## BaSrO2 (R-3m)
r2SCAN+rVV10 results
average volume per atom: 19 Å³ per atom

## YFe2GaC (Cmcm)
r²SCAN results
Y-site V_zz: 4.95 ×10²¹ V/m²
(V_xx − V_yy)/V_zz at the Y site: 0.09
Fe-site V_zz: 3.86 ×10²¹ V/m²
(V_xx − V_yy)/V_zz at the Fe site: 0.94
Ga-site V_zz: 6.62 ×10²¹ V/m²
(V_xx − V_yy)/V_zz at the Ga site: 0.77

## K3NiF6 (I4/m)
r2SCAN+U results
energy above the convex hull: 3 meV/atom
density: 3.08 g/cm³

## Cu3Mn3Se8 (R-3m)
r²SCAN results
saturation magnetization: 0.37 T
spin polarization P at the Fermi energy: 33 %

## BaIrO3 (P63/mmc)
r²SCAN results
position of the reflectivity dip: 600 nm
dip reflectance: 10 %

## Ta6NbMo2 (C2/m)
r²SCAN results
DOS(E_F): 0.97 per eV per atom

## As2SO6 (P21212), Ge_As
r2SCAN+rVV10 with HSE06 band edges results
number of unpaired spins in charge state +1: 0.00
number of unpaired spins in charge state 0: 1
number of unpaired spins in charge state -1: 0.00

## AgPtO2 (P2/m)
r²SCAN results
density: 10.24 g/cm³
signed distance to the hull of all other phases (positive above): 23 meV/atom
cohesion energy: 4.02 eV per atom

## Gd8W7Mo5O48 (P1)
r²SCAN results
density: 4.03 g/cm³
signed distance to the hull of all other phases (positive above): 31 meV/atom
cohesion energy: 6.46 eV per atom

## CuSe2Cl (P21/c), holes
r2SCAN+SOC results
remark: The undoped crystal's own electrons and holes change the coefficient by 10 μV/K or more up to 10¹⁸ per cm³ at 600 K and up to 10¹⁹ at 900 K, and the second set's often at heavier doping and lower temperature too. Those values, of which some even have their sign reversed, hang on the gap, and on giving electrons and holes the same relaxation time. r2SCAN usually makes a gap too narrow
S at carrier concentration 1e+18 cm⁻³ and T = 900 K: -165 uV/K
S at carrier concentration 1e+19 cm⁻³ and T = 900 K: 168 uV/K
S at carrier concentration 1e+20 cm⁻³ and T = 900 K: 379 uV/K
S at carrier concentration 1e+21 cm⁻³ and T = 900 K: 198 uV/K

## NaAl(PO4)F (C2/c), holes
HSE06+SOC results
S at carrier concentration 1e+18 cm⁻³ and T = 600 K: 766 uV/K
S at carrier concentration 1e+19 cm⁻³ and T = 600 K: 567 uV/K
S at carrier concentration 1e+20 cm⁻³ and T = 600 K: 370 uV/K
S at carrier concentration 1e+21 cm⁻³ and T = 600 K: 182 uV/K

## Mn5Al2B2 (Cmce)
PBEsol+DMFT at 600 K with a fixed double counting, paramagnetic results
DMFT bandgap E_g in the PM phase: 0.0 eV
largest DMFT instantaneous local moment m_inst along the spin quantisation axis: 2.44 μB
largest screened local moment along one axis from paramagnetic DMFT: 1.60 μB